We ran DFT-PBE on WP (space group P6_3/mmc) and found that its cell volume V (Z = 2) is 58.25 Å³ and its volume per atom is 14.56 Å³. When CuAgCdSiS2Te2 (space group C2) is calculated with DFT-PBEsol, the unit cell volume (16 atoms) is 386.1 Å³. When LiPSe2 (space group C2/m) is calculated with DFT-r2SCAN, the unit cell volume is 348.8 Å³ and the number of atoms in the cell is 16. When BaTiWO6 (space group P312) is calculated with r²SCAN+rVV10, the cell volume is 131.6 Å³ and the number of atoms in the cell is 9. We ran DFT-PBEsol on MnCo3 (space group P4/mmm) and found that its unit cell volume is 43.88 Å³ and its number of atoms in the cell is 4. We ran rSCAN on TaMo (space group Cmmm) and found that its unit cell volume (Z = 2) is 66.80 Å³ and its volume per atom is 16.70 Å³. When RbBrCl2 (space group P6_222) is calculated with DFT-r2SCAN, the volume of the unit cell (Z = 3) is 419.3 Å³. We ran HSE06+D3(BJ) on ZrO2 (space group R-3m) and found that its unit-cell volume (hexagonal axes) is 218.6 Å³ and its number of atoms in the cell is 18. We ran DFT-r2SCAN on LiTa6C6F2 (space group Pmma) and found that its unit-cell volume is 341.7 Å³ and its number of atoms in the cell is 30. We ran PET-OMat-S (machine-learned potential) on CoPdSn2 (space group P-3m1) and found that its volume of the unit cell is 75.51 Å³ and its number of formula units Z is 1. We ran MACE-MPA-0 (machine-learned potential) on MgScRu (space group P-62m) and found that its volume of the unit cell is 160.9 Å³ and its number of atoms in the cell is 9. We ran DFT-PBEsol on MoZn2Al (space group I4/mmm) and found that its volume of the conventional unit cell (Z = 2) is 113.8 Å³. We ran PET-OMAD-S (machine-learned potential) on half-Heusler TaRuSb and found that its unit cell volume is 229.7 Å³ and its number of formula units Z is 4. We ran PET-OMat-S+D3(BJ) (machine-learned potential) on C3Se8 (space group P-1) and found that its conventional cell volume (Z = 2) is 495.3 Å³. We ran DFT-r2SCAN on NbNiRh2 (space group P4/mmm) and found that its cell volume (Z = 1) is 55.00 Å³. When Zn6S5Se (space group R3) is calculated with DFT-PBEsol, the unit-cell volume (hexagonal axes) is 710.9 Å³ and the number of atoms in the cell is 36.